Calculations on TlHg$_5$Cl$_{11}$ (C2/m) with r2SCAN+rVV10 yield an average on-site force constant of Tl of 14 N/m, an average on-site force constant of Hg of 137 N/m and an average on-site force constant of Cl of 75 N/m. Calculations on ordered Sc$_{0.125}$Al$_{0.875}$N (Cm) with DFT-r2SCAN yield an average on-site force constant of Sc of 369 N/m, an average on-site force constant of Al of 330 N/m and an average on-site force constant of N of 324 N/m.